With PET-MAD-S 1.6 (machine-learned potential), we obtain for Fr$_2$KGaCl$_6$ [No. 225] a unit cell volume of 1233 Å³, a number of atoms in the cell of 40 and a volume per atom of 30.83 Å³.
Calculations on CdZn3SnO6 [R3m] with WC yield a unit cell volume (hexagonal axes, Z = 3) of 419.1 Å³ and a volume per atom of 12.70 Å³.